{"compound": "K2FeCuC6N6", "space_group": "P-1", "method": "PBEsol+DMFT", "largest lasting moment of a d shell in the paramagnet [μB]": 0.731, "largest instantaneous moment of a d shell [μB]": 0.891}
{"compound": "Ni5GaSe2", "space_group": "I4/mmm", "system": "2D sheet, layer count 1", "method": "PBEsol+DMFT", "largest lasting moment of a d shell in the paramagnet [μB]": 0.080, "largest instantaneous moment of a d shell [μB]": 1.026, "mass enhancement of the quasiparticles": 1.423}
{"compound": "BaSrCo4P8", "space_group": "P4/mmm", "method": "PBEsol+DMFT", "largest lasting moment of a d shell in the paramagnet [μB]": 0.182, "largest instantaneous moment of a d shell [μB]": 1.355, "mass enhancement of the quasiparticles": 1.274}
{"compound": "TaNbMn2Ni4", "space_group": "P4/mmm", "method": "PBEsol+DMFT", "largest lasting moment of a d shell in the paramagnet [μB]": 2.157, "largest instantaneous moment of a d shell [μB]": 2.767}
{"compound": "Ti6Ga2As", "space_group": "P-62m", "system": "(10-10) surface, 18.1 Å film", "method": "PBEsol+DMFT", "largest lasting moment of a d shell in the paramagnet [μB]": 0.616, "largest instantaneous moment of a d shell [μB]": 1.757, "mass enhancement of the quasiparticles": 1.318}
{"compound": "IrCo2Ga", "space_group": "F-43m", "method": "PBEsol+DMFT", "largest lasting moment of a d shell in the paramagnet [μB]": 1.813, "largest instantaneous moment of a d shell [μB]": 1.991}
{"compound": "MnCo4In5", "space_group": "P4/mmm", "method": "PBEsol+DMFT", "largest lasting moment of a d shell in the paramagnet [μB]": 3.128, "largest instantaneous moment of a d shell [μB]": 3.352}
{"compound": "Ag3NiAl4", "space_group": "P4/mmm", "method": "PBEsol+DMFT", "largest lasting moment of a d shell in the paramagnet [μB]": 0.000, "largest instantaneous moment of a d shell [μB]": 0.907, "mass enhancement of the quasiparticles": 1.024}
{"compound": "ScBi3Ru2O9", "space_group": "C2/m", "system": "P = 20 GPa", "method": "PBEsol+DMFT", "largest lasting moment of a d shell in the paramagnet [μB]": 0.559, "largest instantaneous moment of a d shell [μB]": 1.409, "mass enhancement of the quasiparticles": 1.845}
{"compound": "V3CrAl2C2", "space_group": "P3m1", "method": "PBEsol+DMFT", "largest lasting moment of a d shell in the paramagnet [μB]": 0.246, "largest instantaneous moment of a d shell [μB]": 1.922, "mass enhancement of the quasiparticles": 1.228}